DFT results

r²SCAN+rVV10 gives GaCl in Cmcm a unit-cell volume (Z = 4) of 189.2 Å³.

r²SCAN+rVV10 gives LiSn2P2 in R-3m a volume of the conventional unit cell (hexagonal axes, 15 atoms) of 355.5 Å³.